Formula & Symmetry & Case & Theory & Remark & Result & measured \\
\hline
amorphous Ge$_{0.5}$Se$_{0.3}$Si$_{0.2}$ & - & - & r²SCAN+rVV10 & a learned potential made the glass & mean Born effective charge of germanium 0.73 e; mean Born effective charge of selenium -1.91 e; mean Born effective charge of silicon 1.01 e & - \\
interface of InAs$_{1-x}$Sb$_{x}$ (x = 0.0625) with AlAs$_{1-x}$Sb$_{x}$ (x = 0.875) grown on InAs(001) & - & - & HSE06 + spin-orbit coupling & - & CBO (AlAs$_{0.125}$Sb$_{0.875}$ − InAs$_{0.9375}$Sb$_{0.0625}$) 1.350 eV; VBO (InAs$_{0.9375}$Sb$_{0.0625}$ − AlAs$_{0.125}$Sb$_{0.875}$) -0.065 eV; calculated band gap of InAs$_{0.9375}$Sb$_{0.0625}$ 0.212 eV; calculated band gap of AlAs$_{0.125}$Sb$_{0.875}$ 1.497 eV & - \\
In$_{2}$GeTe$_{6}$ & C2/c & - & r²SCAN+rVV10 & - & ΔE$_{hull}$ 119 meV per atom; cohesive energy E$_{c}$ 2.86 eV/atom; density 5.23 g/cc; ΔH$_{f}$ (incl. SOC) -0.147 eV/atom & - \\
MoNi$_{2}$Si$_{3}$ & Pmc2$_{1}$ & neutral Ni-on-Si antisite (9-fold site), 24-atom simulation cell & HSE06 & - & electronic DOS in a window of about ±0.4 eV centered on the Fermi energy 0.304 states/eV per atom & - \\
La$_{3}$InSe$_{6}$ & Cmc2$_{1}$ & - & r²SCAN+rVV10 shifted to the HSE06 gap & - & calculated onset energy in excess of the band gap E$_{g}$ 0.18 eV; direct-transition absorption onset at α = 10 × 10⁴ cm⁻¹ 3.14 eV; direct absorption coefficient at 589 nm 0.00 per μm; ideal solar cell efficiency η (thickness L = 0.5 μm, direct absorption) 7.8 % & - \\
La$_{4}$N$_{2}$Se$_{3}$ & C2/c & interstitial La & r²SCAN+rVV10 with HSE06 band edges & further charges may be stable & PL band width W(300 K) for hole capture by the +2 state 0.28 eV & - \\
CaSi on Si(001), with segregated Ir & - & - & r²SCAN with HSE06 band edges & this method failed its lab check & barrier height Φ$_{Bn}$ 0.66 eV; barrier height Φ$_{Bp}$ 0.45 eV & - \\
AgGa(SO$_{4}$)$_{2}$ & C2/m & - & r²SCAN shifted to the HSE06 gap & - & refractive index for 589 nm light polarised parallel to the b-axis 1.68; index of refraction at 25° to the a-axis for a wavelength of 589 nm 1.68; n (λ = 589 nm, E at 24° to c) 1.71 & - \\
Sr$_{2}$CdSnCl$_{8}$ & P2/m & - & HSE06 & - & calculated smallest valence-to-conduction band separation at the same k-point 4.33 eV; calculated band gap including spin-orbit coupling 4.07 eV; calculated spin-orbit-corrected direct band-gap energy 4.27 eV & - \\
Mn$_{4}$CuZnN$_{2}$ & Amm2 & - & r2SCAN & - & bulk modulus K 112 GPa & - \\
CSi$_{3}$ & P3m1 & - & r2SCAN & - & calculated band-gap energy 0.00 eV & - \\
AgInAs$_{2}$O$_{7}$ & C2/c & - & r2SCAN & - & Ag-site V$_{zz}$ 9.74 ×10²¹ V/m²; Ag quadrupolar asymmetry parameter η$_{Q}$ 0.20; In-site V$_{zz}$ 2.16 ×10²¹ V/m²; In quadrupolar asymmetry parameter η$_{Q}$ 0.90; abs(C$_{Q}$) for In 40.3 MHz; highest nuclear quadrupole resonance frequency of indium 6.25 MHz & - \\
InGa$_{3}$As$_{2}$Sb$_{2}$ & Amm2 & - & HSE06 & - & calculated direct gap E$_{g}$,dir 0.291 eV & - \\
monoclinic HfO$_{2}$ & - & pair made of a F dopant on an O site and interstitial H & HSE06 & - & binding energy E$_{b}$ for F$_{O}^{•}$ + H$_{i}^{•}$ ⇌ (F$_{O}$–H$_{i}$)$^{••}$ (positive = bound) -0.14 eV; binding energy E$_{b}$ for F$_{O}^{•}$ + H$_{i}$′ ⇌ (F$_{O}$–H$_{i}$)$^{×}$ (positive = bound) 0.43 eV; binding energy E$_{b}$ for F$_{O}$′ + H$_{i}$′ ⇌ (F$_{O}$–H$_{i}$)′′ (positive = bound) 0.56 eV & - \\
Na2MnScTe4 & P2/m & - & r²SCAN+rVV10 & - & Fermi-level DOS projected onto Mn 3d orbitals (per eV per Mn atom) 0.26; Fermi-level DOS projected onto Sc 3d orbitals (per eV per Sc atom) 0.074; Fermi-level DOS projected onto Te 5s orbitals (per eV per Te atom) 0.006; Fermi-level DOS projected onto Te 5p orbitals (per eV per Te atom) 0.43 & - \\
Ruddlesden-Popper Ba2PbO4 & I4/mmm & - & r2SCAN & - & mean atoms-in-molecules (AIM) charge on Ba 1.56 e; mean atoms-in-molecules (AIM) charge on Pb 2.09 e; mean atoms-in-molecules (AIM) charge on O -1.30 e & - \\
Sr$_{2}$PdZn$_{2}$ & C2/m & - & r2SCAN & - & width of the photon-energy range with hyperbolic dispersion 0.00 eV; ⟨ε$_{2}$^inter⟩ (800–2500 nm) 35 & - \\
K4TlI5 & I4/m & - & r²SCAN + spin-orbit coupling & - & spin-splitting energy ΔE (VB) 0.00 meV; spin-splitting parameter α of the valence band 0.00 eV Å; conduction-electron spin splitting 0.00 meV; spin-splitting strength α in the conduction band 0.00 eV Å & - \\
ZnGaAsS & R3m & biaxially strained by +2.25% in the (0001) plane & r2SCAN & - & strain energy per atom 10.32 meV per atom; average of the two in-plane principal stresses (tension taken as positive) 3.438 GPa & - \\
tetragonal TaBO$_{4}$(100)/orthorhombic BaPdS$_{2}$(110) interface & - & - & r²SCAN+rVV10 with HSE06 band edges & - & VBO (TaBO$_{4}$ − BaPdS$_{2}$) -4.21 eV; CBO (TaBO$_{4}$ − BaPdS$_{2}$) -0.122 eV & - \\
ZnMoO$_{4}$ & P2$_{1}$/c & 300 K & r2SCAN & - & median heat-carrier MFP 11 nm; median group speed of heat-conducting phonon modes 2.0 km s⁻¹; median lifetime of heat-carrying phonons 5.6 ps & - \\
Fm-3m ThN(100) on R-3m Sb2Te3(0001) & - & - & r²SCAN+rVV10 & - & minimum interfacial distance 2.57 angstrom; interface dipole Δ -1.88 eV & - \\
Al$_{3}$NPAs & P3m1 & biaxially strained by -0.5% in the (11-20) plane & PET-OMAD-S (machine-learned potential) & - & strain energy per atom 0.424 meV per atom; average of the two in-plane principal stresses (tension taken as positive) -0.792 GPa & - \\
w-BN & P63mc & +1% biaxial strain in the (11-20) plane, other dimensions held & r2SCAN & - & calculated band-gap energy 5.71 eV & unstrained BN (phase not stated): band gap = 5.9 eV (298 K) \\